AgGaOS (R3m) by DFT (LDA) → unit cell volume (hexagonal axes) 163.5 Å³, number of formula units Z 3
AlGa2La4 (R-3m) by r²SCAN+D3(BJ) → volume of the conventional unit cell (hexagonal axes) 607.8 Å³, number of formula units Z 3
Cd3O8SnZn4 (Cm) by DFT-PBEsol → volume of the conventional unit cell 438.9 Å³, number of atoms in the cell 32, volume per atom 13.72 Å³
BHP (Cm) by HSEsol → unit cell volume 799.2 Å³, number of atoms in the cell 72